Calculated properties

crystal & space group & method & result \\
\hline
monoclinic La$_4$GePTe$_2$ & P2/m, No. 10 & r²SCAN+D3(BJ)+SOC & conventional cell volume 251.1 Å³; number of formula units Z 1 \\
fcc elemental rhodium & - & r²SCAN & conventional cell volume (4 atoms) 55.86 Å³ \\